Within DFT-r2SCAN, Mo2C (Pnnm) is found to have a closest Mo–C contact distance of 2.10 Å.
Within r2SCAN with spin–orbit coupling, C<sub>8</sub>H<sub>26</sub>Br<sub>6</sub>O<sub>4</sub>S<sub>4</sub>Te (P-1) is found to have a magnitude of the valence-band spin splitting of 0.00 meV, a linear-in-k valence-band spin-splitting parameter of 0.00 eV Å, a CB split-off energy of 0.52 eV, a CB spin splitting of 0.00 meV and a conduction-band spin-splitting constant α of 0.00 eV Å.